Computed values

- orthorhombic InNaGeS₄ (Cmcm): r2SCAN+rVV10 cell volume V (Z = 4) 666.7 Å³
- monoclinic BiTeS₄ (P2/m): rev-vdW-DF2 cell volume V 147.7 Å³, number of atoms in the cell 6
- trigonal Sn₃S₂O₂₄Se₄ (P-3): r2SCAN+rVV10 cell volume V (Z = 1) 441.2 Å³
- hexagonal Mo₂BaAs₂ (P-6m2): r2SCAN+rVV10 cell volume V (Z = 3) 391.8 Å³, volume per atom 26.12 Å³
- YCoNi3Sn6 (Cm): DFT-PBEsol cell volume V (22 atoms) 413.8 Å³
- rhombohedral In₇As₆Sb (R3m): DFT (r2SCAN) cell volume V (hexagonal axes, 42 atoms) 1236 Å³, volume per atom 29.44 Å³
- tetragonal RuAsO₄ (I4₁md): PET-OMat-S (machine-learned potential) cell volume V 254.4 Å³, number of atoms in the cell 24
- hexagonal Ta₂CuPS₂ (P6₃mc): DFT (r2SCAN) cell volume V 192.7 Å³, number of formula units Z 2, volume per atom 16.06 Å³
- orthorhombic MoTa (Cmmm): DFT-PBE cell volume V 67.61 Å³, number of formula units Z 2
- Janus SnSSe (P3m1): PET-OMAD-S+D3(BJ) (machine-learned potential) cell volume V (3 atoms) 66.82 Å³
- rhombohedral RhNi₃Ta₂ (R-3m): vdW-DF-C09 cell volume V (hexagonal axes, 18 atoms) 237.4 Å³
- orthorhombic Li₂KF₃ (Immm): mBEEF cell volume V (12 atoms) 137.9 Å³
- tetragonal In₂PAs (P-4m2): r2SCAN+D3(BJ) cell volume V 106.8 Å³, number of formula units Z 1
- triclinic TiAg₄GeS₆ (P1): PET-OMAD-S (machine-learned potential) cell volume V (12 atoms) 257.2 Å³
- cubic Rb₂TeI₆: DFT (r2SCAN) cell volume V 1629 Å³, number of atoms in the cell 36, volume per atom 45.26 Å³
- tetragonal AlOs₂Re₂V₃ (I4/mmm): DFT (r2SCAN) cell volume V 437.8 Å³, number of formula units Z 4
- rhombohedral Co₉Mg₂La (R-3m): DFT (r2SCAN) cell volume V (hexagonal axes, 36 atoms) 499.0 Å³
- tetragonal AgSbF₄ (I4₁md): DFT (r2SCAN) cell volume V 443.0 Å³, number of atoms in the cell 24
- hexagonal BaO (P6₃/mmc): PET-OMAD-S (machine-learned potential) cell volume V (Z = 2) 97.55 Å³
- cubic PuMgK₂O₆ (Fm-3m): DFT (r2SCAN) cell volume V (Z = 4) 542.8 Å³
- tetragonal IrCoLa₂Ge₂ (P-4m2): DFT-PBEsol cell volume V (6 atoms) 123.6 Å³
- NaCmPo2 (R-3m): r2SCAN+rVV10 cell volume V (hexagonal axes) 412.9 Å³, number of atoms in the cell 12
- cubic Ga₃Ca (Pm-3m): DFT (r2SCAN) cell volume V (Z = 1) 79.15 Å³, volume per atom 19.79 Å³
- trigonal CdScCsF₆ (P312): r2SCANh cell volume V 183.2 Å³, number of atoms in the cell 9
- PrAuAl (Pnma): PET-OMat-S (machine-learned potential) cell volume V (Z = 4) 273.9 Å³
- Zr4WGe3 (I4/mcm): DFT-PBEsol cell volume V (Z = 4) 575.4 Å³
- orthorhombic CuMnWReTa₄ (Pmm2): DFT (r2SCAN) cell volume V 374.3 Å³, number of formula units Z 3, volume per atom 15.60 Å³
- hexagonal Mn₂PAs (P-6m2): SevenNet-l3i5 (machine-learned potential) cell volume V 58.21 Å³, number of formula units Z 1
- W3FeB4 (Pmm2): DFT (r2SCAN) cell volume V (Z = 1) 79.28 Å³
- CoNiAs2 (Pmma): PET-OMat-S (machine-learned potential) cell volume V 112.4 Å³, number of formula units Z 2
- tetragonal NiTa₄ (I4/m): SevenNet-0 (machine-learned potential) (remark: doubtful: it relaxed to a cell whose proportions differ from the given one's by over 8%) cell volume V 169.1 Å³, number of atoms in the cell 10
- triclinic NbZnLaBaO₆ (P1): MACE-MPA-0 (machine-learned potential) cell volume V (10 atoms) 138.1 Å³